- CaCsH₂F (P4/mmm, no. 123): PET-MAD-S 1.6+D3(BJ) (machine-learned potential) unit-cell volume (Z = 1) 93.41 Å³